Calculated properties

Formula, Symmetry, Case, Theory, Result, lab value
FeNi2Pd3, Cmmm, neutral Fe vacancy defect, DFT (r2SCAN), change of the net moment by a vacancy -3.47 μB, -
BeS, P4/nmm, -, HSE06+D3, lattice constant a 3.452 Å; lattice constant c 5.371 Å; density 2.131 g/cm³; mean distance to the nearest neighbour 2.107 Å; mean distance from S to its 4 nearest neighbours 2.107 Å, "BeS (ZnS type, F-43m): density = 2.36 g/cm³"